PBEsol + SOC predicts that orthorhombic LaRhIr (Imma, #74) has a superconducting critical temperature Tc at μ* = 0.10 of 0.22 K and a superconducting critical temperature Tc at μ* = 0.16 of 0.00 K. PBEsol + SOC predicts that alpha-PdBi2 (C2/m) has a superconducting critical temperature Tc at μ* = 0.10 of 1.0 K and a superconducting critical temperature Tc at μ* = 0.16 of 0.32 K. r²SCAN gives cubic Mg3TiNi2 (Fd-3m, #227) a superconducting critical temperature Tc at μ* = 0.10 of 0.00 K and a superconducting critical temperature Tc at μ* = 0.16 of 0.00 K. r²SCAN predicts that orthorhombic LiLaGe2 (Pnma, #62) has a superconducting critical temperature Tc at μ* = 0.10 of 0.00 K and a superconducting critical temperature Tc at μ* = 0.16 of 0.00 K. r²SCAN gives MoB (I41/amd) a superconducting critical temperature Tc at μ* = 0.10 of 1.5 K and a superconducting critical temperature Tc at μ* = 0.16 of 0.22 K. r²SCAN predicts that Sc4Ru7Ge6 (Im-3m) has a superconducting critical temperature Tc at μ* = 0.10 of 0.47 K and a superconducting critical temperature Tc at μ* = 0.16 of 0.00 K. PBEsol + SOC gives hexagonal BaPt3Cu2 (P6/mmm, #191) a superconducting critical temperature Tc at μ* = 0.10 of 0.00 K and a superconducting critical temperature Tc at μ* = 0.16 of 0.00 K. r²SCAN predicts that orthorhombic BaSrPdAg (Amm2, #38) has a superconducting critical temperature Tc at μ* = 0.10 of 0.00 K and a superconducting critical temperature Tc at μ* = 0.16 of 0.00 K.